Computed values

crystal; space group; theory; result; observed
K2TiO3 (potassium metatitanate); Cmcm, no. 63; r²SCAN shifted to the HSE06 gap; "refractive index for 589 nm light polarised parallel to the a-axis 1.77; RI at 589 nm (along b) 1.84; refractive index at 589 nm for light polarized along c 1.83"; -
K2CeBiSe4; P2/m; r²SCAN+rVV10 shifted to the HSE06 gap; "n(589 nm) nearly ⊥ ab 2.31; principal refractive index at 589 nm (3° from a) 2.50; RI at 589 nm (along b) 2.54"; -
MgAlNpO6; P-31c, no. 163; r²SCAN shifted to the HSE06 gap; "no(589 nm) 2.35; refractive index at 589 nm for light polarized along c 2.15"; -
CsTlCuCl6; C2, no. 5; r²SCAN+rVV10 shifted to the HSE06 gap; "principal refractive index at 589 nm (axis inclined 41° to c) 1.70; principal refractive index at 589 nm (48° from a) 1.81; RI at 589 nm (along b) 1.82"; -
Ca4AsTe2Br; P2/m, no. 10; r²SCAN+rVV10 shifted to the HSE06 gap; "principal refractive index at 589 nm (36° from a) 2.65; RI at 589 nm (along b) 2.67; principal refractive index at 589 nm (axis inclined 17° to c) 2.75"; -
YMn2O5; Pbam; r²SCAN+U shifted to the HSE06 gap; "refractive index for 589 nm light polarised parallel to the a-axis 2.24; RI at 589 nm (along b) 2.38; refractive index at 589 nm for light polarized along c 2.42"; -
Ag3PSe4; Pmn21, no. 31; r²SCAN shifted to the HSE06 gap; "refractive index for 589 nm light polarised parallel to the a-axis 3.06; RI at 589 nm (along b) 3.28; refractive index at 589 nm for light polarized along c 3.26"; -
Cs3LaSm2Te6; C2/m, no. 12; r²SCAN+rVV10 shifted to the HSE06 gap; "index of refraction at 589 nm for light polarized perpendicular to the ab-plane 2.60; RI at 589 nm (along b) 2.83; refractive index for 589 nm light polarised parallel to the a-axis 2.83"; -
Fe2(C2O4)(HPO4)2·4H2O; P21/c, no. 14; r²SCAN+U+rVV10 shifted to the HSE06 gap; "RI at 589 nm (along b) 1.67; principal refractive index at 589 nm (axis inclined 22° to c) 1.68; principal refractive index at 589 nm (43° from a) 1.75"; -
Li2SrPaCl8; Cmmm, no. 65; r²SCAN+rVV10 shifted to the HSE06 gap; "refractive index for 589 nm light polarised parallel to the a-axis 1.66; RI at 589 nm (along b) 1.71; refractive index at 589 nm for light polarized along c 1.69"; -
LiTlThSe3; Cmcm; r²SCAN+rVV10 shifted to the HSE06 gap; "refractive index for 589 nm light polarised parallel to the a-axis 2.95; RI at 589 nm (along b) 2.78; refractive index at 589 nm for light polarized along c 2.81"; -
Cs2Pb2TeS2; C2/m, no. 12; r²SCAN+rVV10 shifted to the HSE06 gap; "principal refractive index at 589 nm (29° from a) 2.46; RI at 589 nm (along b) 2.60; principal refractive index at 589 nm (axis inclined 59° to c) 4.28"; -
C6H6N4O4; Cc, no. 9; r²SCAN+rVV10 shifted to the HSE06 gap; "principal refractive index at 589 nm (27° from a) 1.61; principal refractive index at 589 nm (axis inclined 60° to c) 2.72; RI at 589 nm (along b) 3.47"; -
AcCoF6; C2/m, no. 12; r²SCAN+U shifted to the HSE06 gap; "RI at 589 nm (along b) 1.62; n(589 nm) nearly ⊥ ab 1.64; principal refractive index at 589 nm (5° from a) 1.71"; -
AgAuS2; P21/c, no. 14; r²SCAN shifted to the HSE06 gap; "RI at 589 nm (along b) 3.49; principal refractive index at 589 nm (axis inclined 50° to c) 3.65; principal refractive index at 589 nm (31° from a) 5.72"; -
BiSeBr; P63mc; r²SCAN+rVV10 shifted to the HSE06 gap; "no(589 nm) 3.46; refractive index at 589 nm for light polarized along c 3.11"; -
AlCl3 (aluminium chloride); R-3, no. 148; r²SCAN+rVV10 shifted to the HSE06 gap; "no(589 nm) 1.82; refractive index at 589 nm for light polarized along c 1.78"; "AlCl3 (C2/m): refractive index = 1.56 (at 589 nm); AlCl3 (hexagonal): refractive index = 1.56 (at 589 nm)"
BiMg2O2(PO4); Pnma, no. 62; r²SCAN shifted to the HSE06 gap; "refractive index for 589 nm light polarised parallel to the a-axis 1.83; RI at 589 nm (along b) 1.90; refractive index at 589 nm for light polarized along c 1.87"; -
NaYTe4O10; P42/nbc, no. 133; r²SCAN shifted to the HSE06 gap; "no(589 nm) 1.92; refractive index at 589 nm for light polarized along c 2.08"; -
C25H24AgN8O3P; P1, no. 1; r²SCAN+rVV10 shifted to the HSE06 gap; "refractive index at 589 nm nearly parallel to a* 1.76; principal refractive index at 589 nm (axis inclined 37° to c) 1.78; RI at 589 nm (vibration direction 22° from b) 1.85"; -
gamma-tantalum oxynitride; -; r²SCAN shifted to the HSE06 gap; "index of refraction at 589 nm for light polarized perpendicular to the ab-plane 2.50; RI at 589 nm (along b) 2.55; refractive index for 589 nm light polarised parallel to the a-axis 2.76"; -
Ga2TeS2; Cc, no. 9; r²SCAN shifted to the HSE06 gap; "principal refractive index at 589 nm (20° from a) 2.79; RI at 589 nm (along b) 3.01; principal refractive index at 589 nm (axis inclined 50° to c) 2.99"; -
Zn2GaO2N; Cmc21, no. 36; r²SCAN shifted to the HSE06 gap; "refractive index for 589 nm light polarised parallel to the a-axis 2.13; RI at 589 nm (along b) 2.14; refractive index at 589 nm for light polarized along c 2.16"; -
Rb2S2 (rubidium disulfide); P-62m, no. 189; r²SCAN+rVV10 shifted to the HSE06 gap; "no(589 nm) 1.75; refractive index at 589 nm for light polarized along c 1.99"; -